Computed values

Q: What does r2SCAN+U+rVV10 give for BiFe3O6 (Pc)?
A: The max. atomic moment is 3.90 μ_B, the J$_s$ is 0.00 T and the energy gain of the FM state over the most stable alternative spin configuration is -228 meV per magnetic atom.

Task: estimate the r²SCAN result for TiPtSi (Pnma).
Answer: thermal expansion coefficient along the a axis at 300 K 7.2 ppm/K, linear thermal expansion coefficient α$_b$ at 300 K 10.4 ppm/K and linear thermal expansion coefficient along the c axis at 300 K 7.4 ppm/K

Task: estimate the PET-OMat-S (machine-learned potential) result for Ga$_5$InNPSb$_4$ (#25).
Answer: modulus of rigidity (Hill average) 31.83 GPa, aggregate Young's modulus Y (VRH) 79.80 GPa, maximum phonon frequency at Γ (simulation cell) 531.4 cm-1, Poisson's ratio (Voigt–Reuss–Hill average) 0.254, aggregate compressional wave velocity V$_P$ 4.222 km s⁻¹ and polycrystalline shear wave velocity 2.426 km s⁻¹

Q: What does r²SCAN give for BaBr$_2$·H$_2$O (#62)?
A: The V/N is 21.3 Å³ per atom.